Simulation summary

When Ba₃GaSb (C2/m) is calculated with r²SCAN+rVV10, the root-mean-square Fermi velocity is 2.82 ×10⁵ m/s and the highest plasma frequency ω_p in any direction is 1.09 eV.